Simulation summary

When TaAs (tantalum monoarsenide) (P6̄2m, no. 189) is calculated with rev-vdW-DF2, the unit cell volume (Z = 3) is 121.2 Å³ and the volume per atom is 20.20 Å³.
We ran DFT-PBEsol on SrY₃Pd₄ (Cm, no. 8) (remark: doubtful: it relaxed to a cell whose proportions differ from the given one's by over 8%) and found that its unit cell volume (16 atoms) is 360.5 Å³.
When BaMn₃Fe₃O₁₁ (Cmcm, no. 63) is calculated with r2SCAN+U, the unit cell volume is 776.9 Å³ and the number of atoms in the cell is 72.
We ran r2SCAN-L on Mg₂TiO₄ (dimagnesium titanate) (Pbam, no. 55) and found that its unit cell volume (Z = 2) is 142.7 Å³.
We ran BEEF-vdW on Mg₈Pt₄Pd₂LiZn (P2/m, no. 10) and found that its unit cell volume (16 atoms) is 265.8 Å³ and its volume per atom is 16.61 Å³.
We ran MACE-MPA-0 (machine-learned potential) on perovskite GdTiO₃ and found that its unit cell volume (20 atoms) is 237.9 Å³.
We ran rev-vdW-DF2 on anti-CdCl2-type yttrium hypocarbide and found that its unit cell volume (hexagonal axes) is 202.6 Å³, its number of formula units Z is 3 and its volume per atom is 22.51 Å³.
We ran PET-OMat-S (machine-learned potential) on Hf₃MoN₄ (Pmn2₁, no. 31) and found that its unit cell volume (Z = 2) is 182.4 Å³.
We ran r2SCAN+U on PbCd₂NpO₆ (R3, no. 146) and found that its unit cell volume (hexagonal axes) is 453.3 Å³, its number of atoms in the cell is 30 and its volume per atom is 15.11 Å³.
We ran WC on CdHgSe₂ (Cm, no. 8) and found that its unit cell volume (16 atoms) is 451.6 Å³.
We ran r2SCAN+rVV10 on CsC₆HO₄Cl₂·2H₂O (P2₁/c, no. 14) and found that its unit cell volume (Z = 4) is 981.6 Å³.
We ran r2SCAN+D3(BJ) on BaSb2O4 (R-3m) and found that its unit cell volume (hexagonal axes, 21 atoms) is 406.2 Å³ and its volume per atom is 19.34 Å³.
We ran r2SCAN+U on RbNaCr₂O₄ (R3̄m, no. 166) and found that its unit cell volume (hexagonal axes) is 277.4 Å³ and its number of formula units Z is 3.
We ran DFT (r2SCAN) on SrSiN2 (P212121) and found that its unit cell volume (16 atoms) is 214.1 Å³.
We ran DFT (LDA) on I (I4/mmm) (remark: doubtful: it relaxed to a cell whose proportions differ from the given one's by over 8%) and found that its unit cell volume (2 atoms) is 67.66 Å³.
We ran DFT-PBEsol on RbKAgP (P2₁/m, no. 11) and found that its unit cell volume (8 atoms) is 230.1 Å³.